Calculated properties

Compound, Space group, System, Functional, Remark, Result
F7 Pu2 Rb1, No. 65, -, r2SCAN+U, -, shortest Pu–F distance 2.28 Å; shortest Rb–F distance 3.18 Å
hexagonal MoSe₂(0001) with a triclinic Ca₂V₂O₇(001) overlayer, -, -, r2SCAN+rVV10, -, work of separation per unit area 0.35 J/m^2; closest atomic contact across the interface 2.92 Å; interface dipole (ID) 0.00 eV
Al1 La1 Zn11, No. 12, -, DFT (r2SCAN), -, interband ε2 at 0.5 eV 44; interband ε2 at 0.75 eV 38; interband ε2 at 1 eV 40; interband ε2 at 1.25 eV 45; interband ε2 at 1.5 eV 55; interband ε2 at 2 eV 45
Co1 Ni3 Sc6 Zn2, No. 107, +0.8% equibiaxial strain in (001), MACE-MPA-0 (machine-learned potential), -, minimum optical phonon frequency ω_min at the Γ point (imaginary modes negative) 63.89 cm^-1
Mg1 Pd4 Pt1, No. 65, "(100)-oriented surface, 3.9-Å-thick slab", DFT (r2SCAN), -, density of states within about 0.2 eV of the Fermi energy 1.157 states/eV per atom
Al2 Ca3 Sn4, No. 12, -, DFT (r2SCAN), -, Fermi-level density of states 0.13 per eV per atom
Ge1 O4 Ti1, No. 119, "(112)-oriented surface, outermost layer 2 O, subsurface TiGe, from the bulk band edges", DFT (r2SCAN), -, valence band maximum below the vacuum level 8.40 eV
Li3 Pr1 Sb2, No. 164, -, hybrid DFT (HSE06), -, relaxation-time-normalized electrical conductivity of the undoped crystal at 300 K 0.46 ×10¹⁸ per Ω m s; relaxation-time-normalized electrical conductivity of the undoped crystal at 600 K 2.5 ×10¹⁸ per Ω m s; relaxation-time-normalized electrical conductivity of the undoped crystal at 900 K 5.6 ×10¹⁸ per Ω m s
Mg1 N2 Zr1, No. 166, -, DFT (r2SCAN), -, B0 190 GPa
Fe4 Ge2 Hf3 Si2, No. 71, -, DFT (r2SCAN), -, zz component of the Si electric-field-gradient tensor in its principal axis system -2.57 ×10²¹ V/m²; Si-site field-gradient asymmetry parameter 0.13
B6 Ba2 Ca1 O12, No. 148, -, DFT (PBEsol), -, formation energy -2.79 eV/atom
Pt1 Se4 Te1, No. 12, "antimony atom occupying a tellurium lattice site, at the chemical potential limit most favorable to the defect", r2SCAN+rVV10 with HSE06 band edges, further charges may be stable, ΔEf(q = +1) with the Fermi energy at the VBM -0.06 eV; ΔEf(q = 0) with the Fermi energy at the VBM 0.04 eV
Ca1 F8 Li2 Nb1, No. 82, -, DFT (r2SCAN), -, energy above the ground-state hull 0.0 meV atom⁻¹; atomisation energy per atom 5.08 eV/atom; calculated density 3.69 g/cm³
B3 V1, No. 166, -, vdW-DF3-opt1, -, density of states within about 0.2 eV of the Fermi energy 0.297 states/eV per atom
Au12Cu3Zn, P4/mmm, "In substituting for Au (site 3 of 5), 4.17% In", r2SCAN-L, doubtful, density of states within about 0.4 eV of the Fermi energy 0.288 states/eV per atom
K3SbO4, P2/c, -, DFT (r2SCAN), -, conduction-band effective mass at 4° from the normal to the (001) plane 0.38 m₀; electron mass parallel to the b-axis 0.45 m₀; effective electron mass at 4° to the a direction 0.48 m₀